Computed values

ThSi2-type YSi2 [I4_1/amd]; r2SCAN meta-GGA; bulk modulus 92 GPa
double perovskite TaInBa2O6; r2SCAN meta-GGA; bulk modulus 160 GPa
Co2K3Cl2F5 [Imm2]; r²SCAN+U; zz component of the Co electric-field-gradient tensor in its principal axis system 9.16 ×10²¹ V/m²; Co quadrupolar asymmetry parameter ηQ 0.25; magnitude of CQ(Co) 93.0 MHz; highest nuclear quadrupole resonance frequency of cobalt 19.8 MHz; zz component of the Cl electric-field-gradient tensor in its principal axis system 7.49 ×10²¹ V/m²; Cl quadrupolar asymmetry parameter ηQ 0.10
GaNi2Y2 [C2/c]; r2SCAN meta-GGA; modulus of rigidity 36.3 GPa; tensile modulus 96.8 GPa; transverse contraction ratio 0.33; crystal density 6.60 g/cm³; inverse volume compressibility 96.4 GPa; elastic anisotropy index Aᵁ 0.21
CdAg2SiTe2Se2 [C2], silicon vacancy, growth conditions most conducive to defect formation; r²SCAN+rVV10 with HSE06 band edges; E_form (EF at midgap) 2.07 eV
VW14Mo [Cmmm]; r2SCAN meta-GGA; avg. Bader vol. (V) 10.2 Å³; avg. Bader vol. (W) 16.2 Å³; avg. Bader vol. (Mo) 14.9 Å³
Co4LaCaSi2 [P-6m2]; r2SCAN meta-GGA; magnitude of CQ(La) 98.9 MHz; highest nuclear quadrupole resonance frequency of lanthanum 21.2 MHz; zz component of the Si electric-field-gradient tensor in its principal axis system 5.35 ×10²¹ V/m²; Si quadrupolar asymmetry parameter ηQ 0.00
CaLa4N4 [I4/m]; r2SCAN meta-GGA; bulk modulus 82 GPa
Au2Ga2Sb [P63/mmc]; DFT (PBEsol); computed electronic band gap 0.00 eV
Bi2ZnK2Rb2 [R-3m]; N12; computed smallest direct gap 0.385 eV
Cu2SmGe2 [I4/mmm]; r2SCAN meta-GGA; avg. Bader vol. (Sm) 18.5 Å³; avg. Bader vol. (Cu) 14.1 Å³; avg. Bader vol. (Ge) 19.3 Å³
WC-type WN, dilute Ni dopant; r2SCAN meta-GGA (remark: it replaces W; with a chemical potential of 0.0 eV for the replaced atom); E_sol relative to the pure solute element -1.15 eV
ReTm2Ba3O9 [P-3m1]; r2SCAN meta-GGA; zz component of the Re electric-field-gradient tensor in its principal axis system -20.8 ×10²¹ V/m²; Re quadrupolar asymmetry parameter ηQ 0.00; magnitude of CQ(Re) 976 MHz; highest nuclear quadrupole resonance frequency of rhenium 293 MHz
Zn5Pd5Y2 [Pmmm]; r2SCAN meta-GGA; Y 4d PDOS at EF (states/eV/Y atom) 0.91; Pd 4d PDOS at EF (states/eV/Pd atom) 0.18; Zn 3d PDOS at EF (states/eV/Zn atom) 0.012
PtFe4Ta [F-43m]; r2SCAN meta-GGA; intensity reflection coefficient at 450 nm 58 %; intensity reflection coefficient at 550 nm 59 %; intensity reflection coefficient at 633 nm 59 %; intensity reflection coefficient at 650 nm 60 %
Cmcm Ca3VN3(100) on P4/nmm LiOH(001); r²SCAN+rVV10; interfacial work of separation 0.83 J/m^2; shortest distance across the interface 1.02 Å; interface dipole potential 0.50 eV
Ca2MgS3 [P-3m1]; PBEsol+D3(BJ); cell volume per atom 20.1 Å3/atom
Ni3Rh3Pt2 [Pmmm]; r2SCAN meta-GGA; Ni 3d PDOS at EF (states/eV/Ni atom) 1.02; Rh 4d PDOS at EF (states/eV/Rh atom) 1.11; Pt 5d PDOS at EF (states/eV/Pt atom) 0.69
SnPtCa2O6 [P2_1/c]; r²SCAN + SOC; intrinsic σ/τ at 900 K 0.00078 ×10¹⁸ per Ω m s
Pt2IrRh [P4mm]; r2SCAN meta-GGA; abs. cross section per particle volume (small sphere in water, 400–700 nm) 8.0 μm²/μm³; abs. cross section per particle volume (small sphere in water, 700–1350 nm) 1.5 μm²/μm³
RhMg2Sc3 [Cmmm]; r2SCAN meta-GGA; avg. Bader vol. (Sc) 14.5 Å³; avg. Bader vol. (Mg) 21.4 Å³; avg. Bader vol. (Rh) 38.3 Å³
Sn4In2Sr3 [C2/m]; r2SCAN meta-GGA; 5p-projected electron count per Sn site in the occupied bands 3.2; Sn 5p-band center vs. EF (occupied states) -1.67 eV
SnMgN2 [I-42d], magnesium on the tin site; r²SCAN with HSE06 band edges (remark: further charges may be stable); E(-/2-) - E_VBM 1.41 eV; E_CBM - E(-/2-) 0.77 eV
AgNi2Y2 [Cmmm]; r2SCAN meta-GGA; density of states at the Fermi energy 0.77 per eV per atom
InCu14Co [Amm2]; r2SCAN meta-GGA; 5p-projected electron count per In site in the occupied bands 2.9; In 5p-band center vs. EF (occupied states) -4.18 eV
Lu3Li2Ge3 [Cmcm]; r2SCAN meta-GGA; Lu 5d PDOS at EF (states/eV/Lu atom) 0.38; Lu 4f PDOS at EF (states/eV/Lu atom) 0.001; Ge 4s PDOS at EF (states/eV/Ge atom) 0.011; Ge 4p PDOS at EF (states/eV/Ge atom) 0.19
Sm2CoS2O14Te2 [P-1]; r²SCAN+U; electron effective mass m* 23.00 m₀
Fe3Cr2TiP6O24 [P1]; r²SCAN+U; P–O nearest-neighbor distance 1.50 Å; Ti–O nearest-neighbor distance 1.87 Å; Fe–O nearest-neighbor distance 1.91 Å; Cr–O nearest-neighbor distance 2.03 Å
Ga6InN7 [R3m]; revPBE0+SOC; computed electronic band gap 2.58 eV
a-O60La40, cerium-on-lanthanum substitution; HSE06 hybrid DFT (remark: this method failed its lab check; a learned potential made the glass; the carrier often lies away from the defect); standard deviation of the (0/-1) charge transition level above the VBM across sites 0.19 eV
K2ZnCoF6 [P4/mmm]; r²SCAN+U; hole effective mass in the ab plane 13 m₀
MnI2O6 [P2_1]; r²SCAN + SOC; MCA constant 0.21 MJ/m³